We ran r²SCAN with HSE06 band edges on a Si$_\text{N}$ center in Sr$_2$VN$_3$ in C2/c, #15 (Wyckoff position 8f (0.22, 0.34, 0.37)) and found that its unpaired electron count at charge +3 is 0.00, its unpaired electron count at charge +2 is 1, its unpaired electron count at charge +1 is 0.00 and its unpaired electron count at charge -1 is 0.00. We ran r²SCAN+rVV10 with HSE06 band edges on an As$_\text{Te}$ center in In$_2$TeSe$_4$ in I4/m, #87 and found that its unpaired electron count at charge +1 is 0.00, its unpaired electron count at charge 0 is 1 and its unpaired electron count at charge -1 is 0.00. We ran r²SCAN with HSE06 band edges on a Vac$_\text{Ti}$ center in orthorhombic CaTiO$_3$ (remark: By its imaginary polar vibration the perfect crystal would distort at 0 K, and these numbers are for the undistorted form) and found that its unpaired electron count at charge +2 is 0.00, its unpaired electron count at charge +1 is 1, its unpaired electron count at charge 0 is 0.00 and its unpaired electron count at charge -4 is 0.00. When a Si$_\text{Al}$ center in YAl$_7$N$_8$ in Cm, #8 (on the 4b lattice site at 0.25, 0.26, 0.51) is calculated with r²SCAN with HSE06 band edges (remark: further charges may be stable), the unpaired electron count at charge +1 is 0.00 and the unpaired electron count at charge 0 is 1. When an Y$_\text{Th}$ center in beta-ThCl$_4$ is calculated with r²SCAN+rVV10 with HSE06 band edges (remark: further charges may be stable), the unpaired electron count at charge 0 is 1 and the unpaired electron count at charge -1 is 0.00. We ran r²SCAN with HSE06 band edges on Al on Si's site in NaCaSiO3(OH) in P21 (remark: further charges may be stable) and found that its unpaired electron count at charge 0 is 1 and its unpaired electron count at charge -1 is 0.00. We ran r²SCAN+rVV10 with HSE06 band edges on a S$_\text{i}$ center in ordered Hg$_{0.75}$Zn$_{0.25}$S in P-43m, #215 (remark: further charges may be stable) and found that its unpaired electron count at charge +4 is 0.00, its unpaired electron count at charge +2 is 0.00, its unpaired electron count at charge +1 is 1 and its unpaired electron count at charge 0 is 0.00. When interstitial H in CaCrO4 in I41/amd is calculated with r²SCAN with HSE06 band edges, the unpaired electron count at charge +1 is 0.00 and the unpaired electron count at charge 0 is 1. We ran r²SCAN+rVV10 with HSE06 band edges on Sn on Mo's site in 2H-MoS2 in P63/mmc and found that its unpaired electron count at charge -1 is 1 and its unpaired electron count at charge -2 is 0.00. We ran r²SCAN with HSE06 band edges on N on O's site in Na2Te2O5 in C2/c (site 8f at 0.15 0.5 0.25) (remark: further charges may be stable) and found that its unpaired electron count at charge +3 is 2 and its unpaired electron count at charge -1 is 0.00. We ran r²SCAN with HSE06 band edges on an O$_\text{Sb}$ center in Y$_3$Cu$_3$Sb$_4$ in I-43d, #220 and found that its unpaired electron count at charge +1 is 0.00 and its unpaired electron count at charge 0 is 1. We ran r²SCAN with HSE06 band edges on a Vac$_\text{Pb}$ center in Pb$_6$B$_{10}$O$_{21}$ in P-1, #2 (Wyckoff 2i, at 0.34 0.14 0.7 in direct coordinates) (remark: further charges may be stable) and found that its unpaired electron count at charge -1 is 1 and its unpaired electron count at charge -2 is 0.00. When Mg on Na's site in NaErO2 in C2/c (site 4e at 0 0.82 0.25) is calculated with r²SCAN with HSE06 band edges (remark: further charges may be stable), the unpaired electron count at charge +1 is 0.00 and the unpaired electron count at charge 0 is 1. We ran r²SCAN with HSE06 band edges on Y on Ba's site in Ba2LaSbO6 in R-3 and found that its unpaired electron count at charge +1 is 0.00, its unpaired electron count at charge 0 is 1 and its unpaired electron count at charge -1 is 0.00. When a Vac$_\text{F}$ center in Ba$_2$WO$_3$F$_4$ in Cc, #9 (4a site at (0.32, 0.46, 0.06)) is calculated with r²SCAN with HSE06 band edges (remark: further charges may be stable), the unpaired electron count at charge +1 is 0.00 and the unpaired electron count at charge 0 is 1. When an As$_\text{Se}$ center in high-temperature GeSe$_2$ (on the 4e position, fractional coordinates 0.43, 0.17, 0.4) is calculated with r²SCAN+rVV10 with HSE06 band edges, the unpaired electron count at charge +1 is 0.00, the unpaired electron count at charge 0 is 1 and the unpaired electron count at charge -1 is 0.00. When Ga on N's site in ScGa3N4 in Cm (site 2a at 0.31 0 0.3) is calculated with r²SCAN with HSE06 band edges (remark: further charges may be stable), the unpaired electron count at charge -2 is 0.00. We ran r²SCAN with HSE06 band edges on a Mo$_\text{i}$ center in Pr$_2$MoB$_2$O$_9$ in P-1, #2 (remark: further charges may be stable) and found that its unpaired electron count at charge -1 is 1 and its unpaired electron count at charge -2 is 2. We ran r²SCAN with HSE06 band edges on a Mg$_\text{In}$ center in ordered In$_{0.75}$Al$_{0.25}$N in Cm, #8 (2a site at (0, 0, 0)) (remark: further charges may be stable) and found that its unpaired electron count at charge 0 is 1 and its unpaired electron count at charge -1 is 0.00. When a Se$_\text{P}$ center in NaP in P2$_1$2$_1$2$_1$, #19 (4a site at (0.15, 0.18, 0.12)) is calculated with r²SCAN with HSE06 band edges, the unpaired electron count at charge +1 is 0.00, the unpaired electron count at charge 0 is 1, the unpaired electron count at charge -1 is 0.00, the unpaired electron count at charge -2 is 1 and the unpaired electron count at charge -3 is 0.00. We ran r²SCAN with HSE06 band edges on a Vac$_\text{In}$ center in InGeO$_3$ in P-31m, #162 (remark: further charges may be stable) and found that its unpaired electron count at charge 0 is 1, its unpaired electron count at charge -1 is 0.00 and its unpaired electron count at charge -3 is 0.00. We ran r²SCAN+rVV10 with HSE06 band edges on a Vac$_\text{As}$ center in SrCaMgSbAs in Cmc2$_1$, #36 and found that its unpaired electron count at charge +2 is 1, its unpaired electron count at charge +1 is 0.00 and its unpaired electron count at charge 0 is 1. When Sn vacancy in Ba3Sn2O7 in I4/mmm is calculated with r²SCAN with HSE06 band edges, the unpaired electron count at charge +4 is 0.00, the unpaired electron count at charge +3 is 1, the unpaired electron count at charge +1 is 1, the unpaired electron count at charge 0 is 0.00, the unpaired electron count at charge -1 is 1 and the unpaired electron count at charge -3 is 1. We ran r²SCAN with HSE06 band edges on an O$_\text{Cl}$ center in NdOCl in P4/nmm, #129 and found that its unpaired electron count at charge +2 is 1, its unpaired electron count at charge +1 is 0.00, its unpaired electron count at charge 0 is 1 and its unpaired electron count at charge -1 is 0.00. When a Vac$_\text{Pt}$ center in Ba$_2$PtZrO$_6$ in Fm-3m, #225 is calculated with r²SCAN with HSE06 band edges (remark: further charges may be stable), the unpaired electron count at charge 0 is 0.00, the unpaired electron count at charge -3 is 1 and the unpaired electron count at charge -4 is 0.00. When a vanadium substitutional on lanthanum in LaAgOTe in P4/nmm, #129 is calculated with r²SCAN with HSE06 band edges (remark: further charges may be stable), the unpaired electron count at charge 0 is 2, the unpaired electron count at charge -1 is 3 and the unpaired electron count at charge -2 is 4. We ran r²SCAN with HSE06 band edges on a Ba$_\text{i}$ center in BaSr$_2$O$_3$ in P-3m1, #164 (remark: further charges may be stable) and found that its unpaired electron count at charge +2 is 0.00 and its unpaired electron count at charge 0 is 2. We ran r²SCAN+rVV10 with HSE06 band edges on a Mg$_\text{Al}$ center in SrAl$_2$Se$_4$ in Cccm, #66 and found that its unpaired electron count at charge +1 is 0.00, its unpaired electron count at charge 0 is 1 and its unpaired electron count at charge -1 is 0.00. When a Ge$_\text{Ti}$ center in Ti$_3$GeO$_8$ in C222, #21 (2a site at (0, 0, 0)) is calculated with r²SCAN with HSE06 band edges, the unpaired electron count at charge +3 is 1, the unpaired electron count at charge +2 is 0.00, the unpaired electron count at charge +1 is 1 and the unpaired electron count at charge 0 is 0.00. When a rubidium vacancy in rubidium thorium fluoride (Rb₂ThF₆) in P-62m is calculated with r²SCAN with HSE06 band edges (remark: further charges may be stable), the unpaired electron count at charge 0 is 1 and the unpaired electron count at charge -1 is 0.00. When a Vac$_\text{S}$ center in Sr$_2$ZnS$_3$ in Pnma, #62 (direct coordinates 0.37 0.25 0.57, Wyckoff symbol 4c) is calculated with r²SCAN with HSE06 band edges (remark: further charges may be stable), the unpaired electron count at charge +2 is 0.00, the unpaired electron count at charge +1 is 1 and the unpaired electron count at charge 0 is 0.00. When a F$_\text{O}$ center in Ag$_2$W$_2$O$_7$ in P-1, #2 (Wyckoff 2i, at 0.17 0.51 0.7 in direct coordinates) is calculated with r²SCAN with HSE06 band edges (remark: further charges may be stable), the unpaired electron count at charge +1 is 0.00 and the unpaired electron count at charge 0 is 1.